Simulation summary

Cd<sub>5</sub>SeTe<sub>4</sub> in I-4m2, No. 119 | DFT (r2SCAN) | unit cell volume 678.3 Å³ | number of atoms in the cell 20
orthorhombic PdSi | WC | unit cell volume (Z = 4) 117.7 Å³
Al<sub>3</sub>NAs<sub>2</sub> in P3m1, No. 156 | DFT (r2SCAN) | unit cell volume 219.9 Å³ | number of formula units Z 2
TaNbN<sub>2</sub> in P3m1, No. 156 | DFT-PBEsol | unit cell volume 102.4 Å³ | number of formula units Z 2 | volume per atom 12.80 Å³
Pd4Pt5 in I4/mmm | hybrid DFT (HSE06) | unit cell volume (Z = 2) 269.6 Å³
BiGaO<sub>2</sub>(CO<sub>3</sub>) in Pnma, No. 62 | r2SCAN+rVV10 | unit cell volume 363.8 Å³ | number of formula units Z 4
Pa<sub>2</sub>CdC in P6<sub>3</sub>/mmc, No. 194 | DFT-PBEsol | unit cell volume 159.7 Å³ | number of formula units Z 2
ScAlV<sub>2</sub>O<sub>6</sub> in P1, No. 1 | r2SCAN+U | unit cell volume (Z = 1) 101.3 Å³ | volume per atom 10.13 Å³
Ni9AuSi2 in P4/mmm | SevenNet-l3i5 (machine-learned potential) | unit cell volume (12 atoms) 136.7 Å³ | volume per atom 11.39 Å³
cubic SrTiO3 in Pm-3m | DFT (r2SCAN) | unit cell volume (5 atoms) 59.97 Å³
NbN in P63mc | DFT-PBE | unit cell volume 52.96 Å³ | number of formula units Z 2
CeO<sub>2</sub> in I4<sub>1</sub>/amd, No. 141 | DFT-PBEsol | unit cell volume (Z = 4) 212.0 Å³